Computed values

formula; space group; method; unit cell volume [Å³]; number of formula units Z
SnPb2O4; Pmc21; r2SCAN; 512.7; 4